{"compound": "trigonal Cd2Pb2SeTe3", "space_group": "P3m1", "method": "r²SCAN", "mass density [g cm⁻³]": 5.856, "avg. NN distance rNN [angstrom]": 2.896, "lattice constant a [angstrom]": 4.640, "lattice parameter c [angstrom]": 16.74, "average nearest-neighbor distance at the 4-coordinate Pb site [angstrom]": 3.060}
{"compound": "monoclinic Cd3InCr8AsSe3S12", "space_group": "Pm", "system": "(110) slab", "method": "r²SCAN", "remark": "may be polar", "specific surface energy [J m⁻²]": 0.71}
{"compound": "rhombohedral Lu3Fe7Co2", "space_group": "R-3m", "system": "(10-11) slab", "method": "r²SCAN", "specific surface energy [J m⁻²]": 1.95}
{"compound": "cubic YPd7", "space_group": "Fm-3m", "method": "SG4", "mean density of states in a window of roughly ±0.2 eV centred on EF [states/eV per atom]": 1.114, "Voigt–Reuss–Hill shear modulus [GPa]": 56.01, "VRH Young's modulus [GPa]": 151.4, "C11 [GPa]": 210.0, "C12 [GPa]": 150.8, "C44 [GPa]": 85.75}
{"compound": "orthorhombic LaPtPd2Ga2", "space_group": "Cmmm", "method": "r²SCAN", "theoretical band gap Eg [eV]": 0.00}
{"compound": "orthorhombic CaAg2Al", "space_group": "Pnma", "method": "r²SCAN", "atomic volume [Å³ per atom]": 21.1}
{"compound": "fergusonite LaNbO4", "space_group": "C2/c", "system": "electrons in the conduction band", "method": "HSE06 with spin–orbit coupling", "maximum power factor divided by relaxation time at room temperature with a Seebeck coefficient magnitude of at least 100 μV/K [×10¹⁰ W/(m K² s)]": 14}
{"compound": "orthorhombic RuCuZn6", "space_group": "Cmmm", "method": "r²SCAN", "atomic volume [Å³ per atom]": 13.4}